We ran DFT-LDA on In₅Ge (P2/m) and found that its cell volume V is 144.5 Å³ and its number of formula units Z is 1.
When ordered Si₀.₁Ge₀.₉ (I4̄m2) is calculated with MACE-MPA-0 (machine-learned potential), the cell volume V is 460.1 Å³ and the number of atoms in the cell is 20.
When chalcopyrite AgGaS2 (I-42d) is calculated with PBEsol+D3, the cell volume is 330.1 Å³ and the number of atoms in the cell is 16.
We ran r2SCAN+rVV10 on Tm2MgSe4 (Fd-3m) and found that its unit cell volume is 1501 Å³ and its number of formula units Z is 8.
We ran SevenNet-0 (machine-learned potential) on NaRbBi₂Te₄ (C2) and found that its cell volume (16 atoms) is 645.0 Å³ and its volume per atom is 40.31 Å³.
We ran r2SCAN meta-GGA on Zr5Ga2C3 (R-3m) and found that its cell volume (hexagonal axes, 30 atoms) is 487.2 Å³.
We ran r2SCAN meta-GGA on ZrHg₃ (Pm3̄m) and found that its cell volume V is 85.64 Å³ and its number of atoms in the cell is 4.
We ran HSE06 hybrid DFT on M'-YTaO₄ (P2/c) and found that its volume of the unit cell (Z = 2) is 147.1 Å³ and its volume per atom is 12.26 Å³.